First-principles data

rVV10 run on InGaBi2S2 (Cm) finished: cell volume = 352.1 Å³, number of formula units Z = 2